First-principles data

BeZr₄SiB₆ [#187]
functional: r2SCAN
magnetic moment per formula unit: 0.00 μB

Zn₃CdO₄ [#156]
functional: r2SCAN
magnetic moment per formula unit: 0.00 μB

Al₂S₃ [#155]
functional: vdW-DF3-opt2
magnetic moment per formula unit: 0.00 μB

WVMo₂S₈ [#187]
functional: r²SCAN+rVV10
remark: another spin order may be lower
magnetic moment per formula unit: 0.93 μB

CuYBaSe₃ [#62]
functional: r2SCAN
magnetic moment per formula unit: 0.00 μB

Ca2Y3Se4I2 [P-3m1]
functional: r²SCAN+rVV10
magnetic moment per formula unit: 0.00 μB

Cu₃Ti₂Mg [#123]
functional: LDA
remark: another spin order may be lower
magnetic moment per formula unit: 0.92 μB

FeCo [#221]
functional: r2SCAN
magnetic moment per formula unit: 4.86 μB

RuCa₃LiO₆ [#167]
functional: r2SCAN
magnetic moment per formula unit: 0.00 μB

Mo₂O₅Cl₂ [#5]
functional: r²SCAN+D4
magnetic moment per formula unit: 0.00 μB

Sn3GeTe4 [Pm]
functional: r²SCAN+rVV10
magnetic moment per formula unit: 0.00 μB

VLiCs₂S₄ [#70]
functional: r2SCAN
magnetic moment per formula unit: 0.00 μB